DFT results

- I4/mmm VNi3(001) on P4/nmm WO3(001): r2SCAN+rVV10 closest atomic contact across the interface 1.92 Å, interfacial dipole shift -1.62 eV